{"compound": "amorphous Sn₀.₇Ga₀.₁₅In₀.₁₅Ox", "method": "r2SCAN+rVV10", "remark": "a learned potential made the glass", "density (d) [g/cm³]": 6.448, "E-modulus [GPa]": 123, "⟨CN_cation⟩": 5.65, "mean bond length [Å]": 2.058, "energy of formation from the elements [eV atom⁻¹]": -1.78}
{"compound": "monoclinic CaSn₂F₆", "space_group": "#15", "method": "DFT (r2SCAN)", "c_v at 298 K [J/(g K)]": 0.512}
{"compound": "ZrTeS", "space_group": "P63mc", "method": "r2SCAN+rVV10", "plasma frequency [eV]": 0.35, "rms band velocity at the Fermi level [×10⁵ m/s]": 2.23, "ω_p,min [eV]": 0.10, "maximum Drude plasma frequency [eV]": 0.42, "ρλ along the most favorable axis [×10⁻¹⁶ Ω m²]": 774}
{"compound": "orthorhombic ZnAlON", "space_group": "#29", "method": "DFT (r2SCAN)", "rms displacement u_rms of O along [100] at T = 298 K [Å]": 0.071, "rms vibrational amplitude of O in the b direction at 298 K [Å]": 0.085, "rms displacement of O along c at 298 K [Å]": 0.069, "rms displacement u_rms of N along [100] at T = 298 K [Å]": 0.084, "rms vibrational amplitude of N in the b direction at 298 K [Å]": 0.074, "rms displacement of N along c at 298 K [Å]": 0.083}
{"compound": "ScCoGe", "space_group": "Pnma", "method": "DFT (r2SCAN)", "calculated electronic band gap [eV]": 0.0}
{"compound": "hexagonal YInCO", "space_group": "#186", "method": "DFT (PBEsol)", "optical constant k at λ = 193 nm": 1.929}
{"compound": "MgZn2Se3", "space_group": "Cc", "system": "self-trapped electron", "method": "DFT (r2SCAN)", "remark": "no self-trapped carrier was found", "self-trapping energy E_ST [eV]": 0.00}
{"compound": "C8H14I2N2", "space_group": "Cmce", "method": "hybrid DFT (HSE06)", "calculated electronic band gap [eV]": 1.7}
{"compound": "hexagonal BaNi₃Ge₂", "space_group": "#194", "method": "DFT (r2SCAN)", "real part of the dielectric function at 633 nm": -1.3, "imaginary part of the dielectric function at 633 nm": 11}
{"compound": "hexagonal ordered Mg₀.₉₃₇₅Cd₀.₀₆₂₅", "space_group": "#187", "method": "DFT (r2SCAN)", "compression modulus [GPa]": 41}
{"compound": "tetragonal ZrTaMn₂Ir₂Al₂", "space_group": "#115", "method": "DFT (r2SCAN)", "absorptive part ε_2 of the interband dielectric function averaged from 800 to 2500 nm": 31}
{"compound": "tetragonal magnesium thiogallate (MgGa₂S₄)", "space_group": "#121", "method": "DFT (r2SCAN)", "m_n* parallel to the (001) plane [m_e]": 0.24, "electron effective mass m_e* along the c direction [m_e]": 0.30}
{"compound": "Ca2OS", "space_group": "I-42d", "method": "DFT (r2SCAN)", "theoretical density [g/cm³]": 2.580, "average distance from each atom to its closest neighbor [Å]": 2.384, "unit-cell parameter a [Å]": 6.489, "unit cell dimension c [Å]": 7.837, "Ca-site bond length averaged over the 2 nearest neighbours [Å]": 2.254}
{"compound": "monoclinic Fe₄OF₆", "space_group": "#15", "method": "hybrid DFT (HSE06)", "largest sphere-integrated Fe moment magnitude [μ_B]": 3.49}
{"compound": "Mg2CdZn2Te5", "space_group": "I-4m2", "method": "r2SCAN+rVV10", "pressure coefficient of the highest-frequency mode [cm-1/GPa]": 7.7, "−∂ln ν/∂ln V for the topmost phonon mode": 1.13, "minimum Grüneisen coefficient of vibrational modes with wavenumbers of at least 50 cm-1": -1.9, "bulk modulus B [GPa]": 44}
{"compound": "tetragonal LaOTeS₂", "space_group": "#129", "method": "DFT (r2SCAN)", "average La Bader charge [e]": 2.08, "average O Bader charge [e]": -1.33, "average Te Bader charge [e]": 0.87, "average S Bader charge [e]": -0.81}
{"compound": "rhombohedral BaPt₂Al", "space_group": "#166", "method": "DFT (r2SCAN)", "spectral width of the indefinite-permittivity range [eV]": 0.00, "absorptive part ε_2 of the interband dielectric function averaged from 800 to 2500 nm": 27}
{"compound": "Pd2CrTe6", "space_group": "C2/m", "method": "r2SCAN+rVV10", "electric field gradient V_zz at Pd [×10²¹ V/m²]": -1.58, "asymmetry parameter η of the Pd EFG tensor": 0.99, "magnitude of the Pd quadrupole coupling constant [MHz]": 25.2, "highest pure quadrupole resonance frequency of palladium [MHz]": 6.68, "electric field gradient V_zz at Cr [×10²¹ V/m²]": 0.95, "asymmetry parameter η of the Cr EFG tensor": 0.09}
{"compound": "tetragonal Al₂BiAs", "space_group": "#122", "method": "r2SCAN+rVV10 shifted to the HSE06 gap", "refractive index extrapolated to infinite wavelength": 3.30, "ion-clamped dielectric constant": 10.9, "RI at 589 nm": 3.97, "static electronic birefringence": 0.007, "birefringence value (Δn) at λ = 589 nm": 0.011, "direct optical absorption onset E_onset at 1 μm⁻¹ [eV]": 1.56}
{"compound": "tetragonal ordered CaHf₀.₅Ti₀.₅O₃", "space_group": "#127", "method": "optB88-vdW", "ΔE relative to the I4/m configuration [meV/atom]": 4.277}
{"compound": "Cr2Ti3Sn(PO4)6", "space_group": "P1", "method": "r2SCAN+U shifted to the HSE06 gap", "calculated onset–gap separation (E_onset − E_gap) [eV]": 0.03, "direct optical absorption onset E_onset at 10 μm⁻¹ [eV]": 1.59, "direct absorption coefficient at 589 nm [per μm]": 0.29, "ideal PCE at 0.5 μm absorber thickness (direct transitions only) [%]": 13.9}
{"compound": "orthorhombic Y₂RhIrGe₂", "space_group": "#26", "method": "DFT (r2SCAN)", "C11 [GPa]": 231, "C12 [GPa]": 121, "C13 [GPa]": 69.6, "C22 [GPa]": 196, "C23 [GPa]": 98.0, "C33 [GPa]": 218}
{"compound": "VNb5N6", "space_group": "P-62m", "method": "DFT (PBEsol)", "lowest Γ-point phonon frequency excluding acoustic modes (imaginary reported as negative) [cm^-1]": 186.3, "e-ph resistivity at 300 K (I ∥ ab) [μΩ cm]": 21.67, "ρ_ph(300 K) along c [μΩ cm]": 15.18, "e-ph coupling constant": 0.181, "conduction-electron mean free path at 300 K [nm]": 12.61}
{"compound": "BeZn3S2Se2", "space_group": "R3m", "method": "hybrid DFT (HSE06)", "calculated lowest direct bandgap [eV]": 2.987}